Computed values

Formula	Symmetry	Functional	Result
BaSr2RuO5	Immm	r2SCAN	elastic constant C44 61.8 GPa; elastic constant C55 54.4 GPa; elastic constant C66 28.7 GPa
NaNd(SO4)2	P-1	r2SCAN	elastic constant C11 159 GPa; elastic constant C12 39.7 GPa; elastic constant C13 33.6 GPa; elastic constant C22 131 GPa; elastic constant C23 35.4 GPa; elastic constant C33 113 GPa
Cu₃AgF₇	P-1	r2SCAN	elastic constant C45 -7.9 GPa; elastic constant C46 -1.0 GPa; elastic constant C56 -2.4 GPa
SnNiLaSi	Cmcm	r2SCAN	elastic constant C11 141 GPa; elastic constant C12 60.3 GPa; elastic constant C13 51.5 GPa; elastic constant C22 143 GPa; elastic constant C23 70.5 GPa; elastic constant C33 176 GPa